Crystal & Symmetry & System & Functional & Remark & Result & observed \\
\hline
trigonal lithium metaniobate & - & (0001) plane strained biaxially by +2%, remaining dimensions unchanged & DFT (r2SCAN) & - & theoretical direct band gap 4.009 eV & unstrained LiNbO3 (R3c): smallest direct gap = 3.9 eV (single crystal, 298 K, direct transition) \\
hexagonal ZnNaP & P-6m2, hexagonal & - & TPSSh & - & theoretical band gap E_g 1.05 eV & - \\
KMgF3 (110)/Sr3SiO (100) heterostructure & - & - & r2SCAN+rVV10 with HSE06 band edges & - & valence band discontinuity ΔE_v (positive if higher in KMgF3) -8.56 eV; conduction band discontinuity ΔE_c (positive if higher in KMgF3) 0.556 eV & - \\
TiSnO4 & Cmmm & Rh on Ti's site & the study of a defect (r2SCAN, against HSE06's band edges) & - & defect formation energy (DFE) with E_F at the center of the band gap, under defect-favoring growth conditions 0.61 eV & - \\
orthorhombic Al4RaS7 & Pmn2_1, orthorhombic & - & DFT (r2SCAN) & - & single-axis rms displacement u_rms (Ra, 0 K) 0.043 angstrom; single-axis rms displacement u_rms (Al, 0 K) 0.052 angstrom; single-axis rms displacement u_rms (S, 0 K) 0.055 angstrom & - \\
monoclinic Pb2YSbO6 & C2/m, monoclinic & shear strain of +3% between the [001] and [010] directions & MACE-MPA-0 (machine-learned potential) & - & strain energy E_s 2.428 meV/atom; shear stress σ_s 1.750 GPa & - \\
Sc2WO6 & P42/mnm & F on O's site, site 4f at 0.29 0.29 0 & hybrid DFT (HSE06) & further charges may be stable & donor level (0/+) above E_v 3.31 eV; donor level (0/+) below E_c 0.62 eV & - \\
Sc6Ni3P4S2 & Cmcm & - & DFT (r2SCAN) & - & formation energy per atom -1.57 eV atom⁻¹ & - \\
calcite CaCO3 & R-3c & - & DFT (r2SCAN) & - & formation energy per atom -2.43 eV atom⁻¹ & formation enthalpy = -1206.9 kJ/mol, or -2.5017 eV/atom (298 K) \\
Ti2GaC MAX phase & P63/mmc & P substituting for C, 1 in 8 & DFT (PBEsol) & - & substitution energy 0.99 eV & - \\
triclinic BaFeS2O8 & P-1, triclinic & - & r2SCAN+U & - & mean on-site interatomic force constant (IFC) for Ba 80 N/m; mean on-site interatomic force constant (IFC) for Fe 158 N/m; mean on-site interatomic force constant (IFC) for S 1236 N/m; mean on-site interatomic force constant (IFC) for O 359 N/m & - \\
orthorhombic WVP2 & Imm2, orthorhombic & - & PBEsol+DMFT & - & largest screened d-shell local moment in the paramagnetic phase 0.203 μ_B; largest instantaneous d-shell moment m_inst 1.824 μ_B; quasiparticle mass enhancement 1.156 & - \\